* cobalt germanide (Co3Ge) [P63/mmc, hexagonal]: r2SCAN (remark: the magnetic order is undecided) total magnetic moment per formula unit 4.4 μB
* BaCaRhH5 [Imm2]: r2SCAN total magnetic moment per formula unit 0.00 μB